Simulation summary

[r2SCAN] Li8O6Pb (No. 148), (0001) surface, 3 Li termination above 3 O, from the bulk band edges: valence band maximum below the vacuum level = 4.33 eV
[r2SCAN] Cr2O4Si (No. 70), (111) surface: valence band maximum below the vacuum level = 3.98 eV
[r²SCAN+rVV10] ordered BaTe0.5Se0.5 (No. 166), (10-11) surface, half a layer of Te termination above Ba, from the bulk band edges: valence band maximum below the vacuum level = 5.07 eV
[HSE06] hexagonal perovskite Cl3CoRb (No. 194), (11-20) surface, film thickness 6.9 Å (remark: doubtful: the cell's symmetry or starting geometry may have kept it from a lower structure): valence band maximum below the vacuum level = 7.25 eV
[HSE06] Pb3O(OH)2I2 (C2/m), (001) surface, ending in I over Pb, from the bulk band edges: valence band maximum below the vacuum level = 6.26 eV
[r2SCAN] Ge2O7Sr2Zn (No. 113), (101) surface, O (out of GeO) termination above Sr, O, O, Ge (out of GeO) and O, from the bulk band edges: valence band maximum below the vacuum level = 6.23 eV
[r²SCAN+rVV10] Ag3RbTe2 (No. 12), (001) surface, Rb termination above Te, from the bulk band edges: valence band maximum below the vacuum level = 2.68 eV
[HSE06] Li2ZrF6 (P-31m), (0001) surface, ending in half a plane of Li over 3 F, from the bulk band edges: valence band maximum below the vacuum level = 9.50 eV
[r²SCAN+rVV10] LiMgNaS4Si (No. 7), (010) surface: valence band maximum below the vacuum level = 6.19 eV
[HSE06] BiF3N2 (No. 11), (10-4) surface, 3 F (out of BiF3N2) termination above BiN2 (out of BiF3N2) and BiF3N2, from the bulk band edges: valence band maximum below the vacuum level = 8.77 eV
[r²SCAN+rVV10] PbS3 (No. 11), (001) surface, Pb termination above S, from the bulk band edges: valence band maximum below the vacuum level = 4.37 eV
[r2SCAN] double perovskite IrNaNd2O6, (001) surface, 0.5 O (out of 2 O) termination above NdO, NdO, 2 O, NaIr, 2 O, NdO, NdO, 2 O and NaIr, from the bulk band edges (remark: 4f levels left out): valence band maximum below the vacuum level = 4.81 eV
[SCAN+rVV10] ordered In0.5Ga0.5Sb (No. 26), (110) surface, film thickness 15.4 Å: valence band maximum below the vacuum level = 4.58 eV
[r2SCAN] FLaO3Se (No. 14), (110) surface: valence band maximum below the vacuum level = 7.03 eV
[PBEsol] CCdN2 (No. 122), (110) surface, film thickness 3.4 Å: valence band maximum below the vacuum level = 5.46 eV
[HSE06] Ag2ZnF5 (Cc), (100) surface, ending in half a plane of F over Ag, from the bulk band edges: valence band maximum below the vacuum level = 7.93 eV
[HSE06] In2S2Te (No. 109), (001) surface, half a layer of In termination above Te, from the bulk band edges: valence band maximum below the vacuum level = 5.71 eV
[r2SCAN] IS2SbSr (No. 11), (010) surface, film thickness 10.5 Å: valence band maximum below the vacuum level = 5.46 eV
[HSE06] CaNbO4 (No. 2), (110) surface, O termination above O and CaNb, from the bulk band edges: valence band maximum below the vacuum level = 7.22 eV
[r2SCAN] Cu2HgS2SiTe2 (No. 5), (100) surface: valence band maximum below the vacuum level = 4.82 eV
[HSE06] As2Cs2Si (No. 72), (110) surface, Cs termination above As, from the bulk band edges (remark: The ionisation energy lies outside the usual range, so it may be wrong): valence band maximum below the vacuum level = 1.78 eV
[rSCAN] Cl6Na2Pd (No. 148), two-dimensional (2D) nanosheet, 4 layers thick: valence band maximum below the vacuum level = 8.16 eV
[r2SCAN] CuRhS4Sn (No. 74), (001) surface, 2 S termination above 2 Sn, from the bulk band edges: valence band maximum below the vacuum level = 5.41 eV
[HSE06] CoMnO12V4 (No. 1), (010) surface, O (out of VO) termination above V (out of VO) and 2 O, from the bulk band edges: valence band maximum below the vacuum level = 8.24 eV
[HSE06] Ag2CuO12P4 (No. 15), (001) surface, Ag (out of AgPO2) termination above O, O, P, O, PO2 (out of AgPO2), CuO2 and AgPO2, from the bulk band edges: valence band maximum below the vacuum level = 6.87 eV
[r2SCAN] CrFrSe2, (11-20)-oriented film, thickness ≈ 8 Å, indices referred to the ordered cell, Na substituted for the outermost Fr: valence band maximum below the vacuum level = 4.18 eV
[r2SCAN] BaCa(CO3)2 (P21/m), (100) surface, ending in 3 O over Ca, from the bulk band edges: valence band maximum below the vacuum level = 5.96 eV
[HSE06] wolframite-type MgMoO4, (001) surface, O termination above O and MgMo, from the bulk band edges: valence band maximum below the vacuum level = 8.96 eV
[r2SCAN] GaO (Aea2), (100) surface: valence band maximum below the vacuum level = 6.19 eV
[r²SCAN+SOC] BaScAuSe3 (P21/m), (010) surface, 4.1 Å film: valence band maximum below the vacuum level = 5.48 eV
[r²SCAN+U] CoO5Sn2 (No. 63), (001) surface, CoO termination above O, from the bulk band edges: valence band maximum below the vacuum level = 5.41 eV
[r2SCAN] O12TeY6 (No. 148), (21-34) surface, Y2O3 termination above Y2TeO6, from the bulk band edges: valence band maximum below the vacuum level = 5.65 eV